DFT results

r²SCAN run on Ta2NbW6Al3 [Immm] (remark: doubtful: the cell and its end members may not have kept one structure) finished: energy of mixing from TaW2Al and NbW2Al in the Fm-3m structure = -1.099 meV/atom